Task: estimate the phonons alone in PBEsol, with the spins held in order, at 300 K result for B4 Mn1 Ti1 [P6/mmm, no. 191].
Answer: intrinsic (phonon-limited) resistivity ρ at 300 K 25.29 uOhm cm and electron MFP for e-ph scattering ℓ$_e$-ph(300 K) 11.5 nm